Simulation summary

cubic MgPtCuPb (F-43m, cubic) by PBEsol → wavenumber of the lowest-lying optical phonon at the Brillouin zone centre (negative if imaginary) 67.97 1/cm
tetragonal ordered Mg0.4Cd0.6S0.8Se0.2 (I-4m2, tetragonal) by r²SCAN → wavenumber of the lowest-lying optical phonon at the Brillouin zone centre (negative if imaginary) 45.02 1/cm
monoclinic TeBr3 (Cm, monoclinic) by rVV10 → wavenumber of the lowest-lying optical phonon at the Brillouin zone centre (negative if imaginary) 32.12 1/cm
TaB (Cmcm), +1.5% uniaxial strain along [001], other dimensions held by PBEsol → wavenumber of the lowest-lying optical phonon at the Brillouin zone centre (negative if imaginary) 167.6 1/cm
CdGa2SnAs4 (I-42m) by PBEsol → wavenumber of the lowest-lying optical phonon at the Brillouin zone centre (negative if imaginary) 54.20 1/cm
Ni5Li (P4/mmm) by PBEsol → wavenumber of the lowest-lying optical phonon at the Brillouin zone centre (negative if imaginary) 90.18 1/cm
trigonal CdZrSeO6 (P312, trigonal) by MACE-MPA-0 (machine-learned potential) → wavenumber of the lowest-lying optical phonon at the Brillouin zone centre (negative if imaginary) 16.68 1/cm
SrCa2O3 (P-3m1) by rigid-ion Morse (force field) → wavenumber of the lowest-lying optical phonon at the Brillouin zone centre (negative if imaginary) 133.9 1/cm
tetragonal W4RhAl5 (P4/m, tetragonal) by PET-OMAD-S (machine-learned potential) → wavenumber of the lowest-lying optical phonon at the Brillouin zone centre (negative if imaginary) 48.92 1/cm
AuIn2 (Fm-3m), +0.8% uniaxial strain along [111] by PBEsol+SOC → wavenumber of the lowest-lying optical phonon at the Brillouin zone centre (negative if imaginary) 117.8 1/cm
cubic FeRhCoSi (F-43m, cubic) by PBEsol → wavenumber of the lowest-lying optical phonon at the Brillouin zone centre (negative if imaginary) 150.0 1/cm
cubic Ba2TiSnO6 (Fm-3m, cubic) by r²SCAN → wavenumber of the lowest-lying optical phonon at the Brillouin zone centre (negative if imaginary) 126.6 1/cm
SrCaSe6 (P-4) by PET-OMat-S (machine-learned potential) → wavenumber of the lowest-lying optical phonon at the Brillouin zone centre (negative if imaginary) 45.92 1/cm
MgZn4SSe4 (I-4m2), on the lattice of CdZn4SSe4 by PET-OMAD-S+D3(BJ) (machine-learned potential) → wavenumber of the lowest-lying optical phonon at the Brillouin zone centre (negative if imaginary) 44.72 1/cm
tetragonal Pb2F2ClBr (P4mm, tetragonal) by PBEsol → wavenumber of the lowest-lying optical phonon at the Brillouin zone centre (negative if imaginary) 40.70 1/cm, ⟨ε∞⟩ 5.141, n_avg (long-wavelength limit, mean over directions) 2.267
hexagonal molybdenum phosphide (MoP) (P-6m2, hexagonal), +3% equibiaxial strain in (11-20), other strain components zero by HSE06 → wavenumber of the lowest-lying optical phonon at the Brillouin zone centre (negative if imaginary) 368.5 1/cm
monoclinic ZrW2S5Se (Cm, monoclinic) by optPBE-vdW → wavenumber of the lowest-lying optical phonon at the Brillouin zone centre (negative if imaginary) 52.13 1/cm
tetragonal carbon dioxide (CO2) (P4_2/mnm, tetragonal), 2 GPa by LDA → wavenumber of the lowest-lying optical phonon at the Brillouin zone centre (negative if imaginary) 146.5 1/cm
rhombohedral AlZn3GaSe6 (R3m, rhombohedral) by PET-OMAD-S+D3(BJ) (machine-learned potential) → wavenumber of the lowest-lying optical phonon at the Brillouin zone centre (negative if imaginary) 26.27 1/cm
monoclinic Cs4AuHCl2 (P2/m, monoclinic) by MACE-MPA-0 (machine-learned potential) → wavenumber of the lowest-lying optical phonon at the Brillouin zone centre (negative if imaginary) 28.85 1/cm
trigonal ordered Cd0.5Hg0.5Se0.75Te0.25 (P3m1, trigonal) by SevenNet-l3i5 (machine-learned potential) → wavenumber of the lowest-lying optical phonon at the Brillouin zone centre (negative if imaginary) 19.96 1/cm
CaMo2O4 (I41/amd), +3.6% uniaxial strain along [100] by HSE06 → wavenumber of the lowest-lying optical phonon at the Brillouin zone centre (negative if imaginary) -110.6 1/cm
trigonal NaCaYF6 (P3, trigonal) by r²SCAN → wavenumber of the lowest-lying optical phonon at the Brillouin zone centre (negative if imaginary) 79.54 1/cm, ⟨ε∞⟩ 2.294, n_avg (long-wavelength limit, mean over directions) 1.515, birefringence (ne − no) 0.024
tetragonal HfMoSn (I4/mmm, tetragonal) by PBEsol → wavenumber of the lowest-lying optical phonon at the Brillouin zone centre (negative if imaginary) 72.76 1/cm
cubic TiNbV4 (F-43m, cubic) by HSE12s → wavenumber of the lowest-lying optical phonon at the Brillouin zone centre (negative if imaginary) 66.55 1/cm
orthorhombic ordered PbSnS0.5Se1.5 (Pmm2, orthorhombic), -0.75% strain applied along the [010] axis by BEEF-vdW → wavenumber of the lowest-lying optical phonon at the Brillouin zone centre (negative if imaginary) -90.84 1/cm
monoclinic Pb2Ge3C (Cm, monoclinic), 4 GPa by MACE-MPA-0 (machine-learned potential) → wavenumber of the lowest-lying optical phonon at the Brillouin zone centre (negative if imaginary) 38.36 1/cm
In6PAs4Sb (P3m1) by PET-MAD-S 1.6 (machine-learned potential) → wavenumber of the lowest-lying optical phonon at the Brillouin zone centre (negative if imaginary) 26.75 1/cm
monoclinic Al4GeO8 (C2/m, monoclinic), -2% strain applied along the [100] axis by r²SCAN → wavenumber of the lowest-lying optical phonon at the Brillouin zone centre (negative if imaginary) 174.7 1/cm, ⟨ε∞⟩ 3.037, n_avg (long-wavelength limit, mean over directions) 1.743
monoclinic Zn2MoO5 (C2, monoclinic), 6 GPa by HSE06 → wavenumber of the lowest-lying optical phonon at the Brillouin zone centre (negative if imaginary) 108.3 1/cm
rhombohedral ordered Hg0.75Zn0.25Se0.5Te0.5 (R3m, rhombohedral) by r²SCAN → wavenumber of the lowest-lying optical phonon at the Brillouin zone centre (negative if imaginary) 18.51 1/cm
orthorhombic ordered Hg0.5Zn0.5Se (Pmc2_1, orthorhombic) by PBEsol → wavenumber of the lowest-lying optical phonon at the Brillouin zone centre (negative if imaginary) 22.90 1/cm, average κL at room temperature 1.769 W/mK, direction-averaged lattice contribution to the thermal conductivity at room temperature with every element isotopically pure 1.781 W/mK